crystal  space group  method  result
GaBiY2S6  P21/m  r²SCAN+rVV10  elastic constant C11 61.0 GPa; elastic constant C12 14.5 GPa; elastic constant C13 15.4 GPa; elastic constant C22 106 GPa; elastic constant C23 23.8 GPa; elastic constant C33 65.9 GPa
Ag2PtF8  C2/m  DFT-r2SCAN  elastic constant C44 6.8 GPa; elastic constant C55 6.9 GPa; elastic constant C66 9.4 GPa; elastic constant C15 12.1 GPa; elastic constant C25 5.8 GPa; elastic constant C35 8.6 GPa
YAuTe2  Amm2  r²SCAN+rVV10  elastic constant C44 22.0 GPa; elastic constant C55 22.4 GPa; elastic constant C66 57.6 GPa
YSc3S6  P21/m  DFT-r2SCAN  elastic constant C46 -1.6 GPa
Pt9PdCo2  P4/mmm  DFT-r2SCAN  elastic constant C11 332 GPa; elastic constant C12 206 GPa; elastic constant C13 199 GPa; elastic constant C33 337 GPa; elastic constant C44 109 GPa; elastic constant C66 116 GPa
Pd3Te2  Cmcm  DFT-r2SCAN  elastic constant C44 25.2 GPa; elastic constant C55 25.8 GPa; elastic constant C66 20.3 GPa
BiZr7  Fm-3m  DFT-r2SCAN  elastic constant C11 119 GPa; elastic constant C12 83.9 GPa; elastic constant C44 58.0 GPa
ReLiO4  P-1  DFT-r2SCAN  elastic constant C45 0.2 GPa; elastic constant C46 -1.1 GPa; elastic constant C56 -1.0 GPa
La6GeSb5  C2/m  r²SCAN+rVV10  elastic constant C44 43.0 GPa; elastic constant C55 42.7 GPa; elastic constant C66 29.5 GPa; elastic constant C15 -19.2 GPa; elastic constant C25 19.7 GPa; elastic constant C35 0.2 GPa
NpB2  P6/mmm  DFT-r2SCAN  elastic constant C11 344 GPa; elastic constant C12 6.8 GPa; elastic constant C13 91.9 GPa; elastic constant C33 392 GPa; elastic constant C44 192 GPa
Fe2NdSi2  I4/mmm  DFT-r2SCAN  elastic constant C11 191 GPa; elastic constant C12 96.9 GPa; elastic constant C13 74.6 GPa; elastic constant C33 215 GPa; elastic constant C44 73.9 GPa; elastic constant C66 95.6 GPa
TaLu3O7  P-1  DFT-r2SCAN  elastic constant C45 18.6 GPa; elastic constant C46 3.5 GPa; elastic constant C56 3.4 GPa